| Formula | Space group | Functional | Unit cell volume (16 atoms) [Å³] |
|---|---|---|---|
| CoNi | Imma | EAM (force field) | 188.8 |